{"compound": "rhombohedral Rb2Ni3RhF12", "space_group": "R-3m", "method": "r²SCAN+U", "rubidium electric field gradient (Vzz) [×10²¹ V/m²]": 0.42, "Rb quadrupolar asymmetry parameter ηQ": 0.00, "absolute value of the nuclear quadrupole coupling constant of rubidium [MHz]": 1.35, "highest Rb NQR frequency [MHz]": 0.673, "nickel electric field gradient (Vzz) [×10²¹ V/m²]": 2.91, "Ni quadrupolar asymmetry parameter ηQ": 0.22}
{"compound": "rhombohedral Ba2PtZn6Al", "space_group": "R-3m", "method": "r²SCAN", "barium electric field gradient (Vzz) [×10²¹ V/m²]": -8.73, "Ba quadrupolar asymmetry parameter ηQ": 0.00, "absolute value of the nuclear quadrupole coupling constant of barium [MHz]": 49.8, "highest Ba NQR frequency [MHz]": 24.9, "zinc electric field gradient (Vzz) [×10²¹ V/m²]": -8.47, "Zn quadrupolar asymmetry parameter ηQ": 0.09}
{"compound": "rhombohedral As2SeS2", "space_group": "R-3m", "method": "r²SCAN+rVV10", "sulfur electric field gradient (Vzz) [×10²¹ V/m²]": -4.79, "S quadrupolar asymmetry parameter ηQ": 0.00, "absolute value of the nuclear quadrupole coupling constant of sulfur [MHz]": 8.05, "highest S NQR frequency [MHz]": 4.02}
{"compound": "monoclinic Ca2GaRhO6", "space_group": "P2_1/c", "method": "r²SCAN", "calcium electric field gradient (Vzz) [×10²¹ V/m²]": -2.25, "Ca quadrupolar asymmetry parameter ηQ": 0.28, "absolute value of the nuclear quadrupole coupling constant of calcium [MHz]": 2.22, "highest Ca NQR frequency [MHz]": 0.471, "gallium electric field gradient (Vzz) [×10²¹ V/m²]": -1.49, "Ga quadrupolar asymmetry parameter ηQ": 0.93}